Calculated properties

Formula & Space group & Theory & Result \\
\hline
Ti5Fe3NiSb4 & R3m & GGA-PBE & conventional cell volume (hexagonal axes) 655.2 Å³; number of atoms in the cell 39 \\
wurtzite cadmium(II) sulfide & No. 186 & GGA-PBEsol & conventional cell volume (4 atoms) 98.45 Å³ \\
Sr₂Rh₁₂Bi₇ & No. 174 & r²SCAN & conventional cell volume 418.3 Å³; number of atoms in the cell 21 \\
Ti₂AlSn & No. 119 & optPBE-vdW & conventional cell volume 144.4 Å³; number of atoms in the cell 8 \\